First-principles data

Ag<sub>2</sub>BaS<sub>2</sub>(0001) on top of rhombohedral Ga<sub>2</sub>O<sub>3</sub>(0001) by r2SCAN+rVV10 with HSE06 band edges → valence band discontinuity ΔE<sub>v</sub> (positive if higher in the film) 1.03 eV, conduction band discontinuity ΔE<sub>c</sub> (positive if higher in the film) -1.62 eV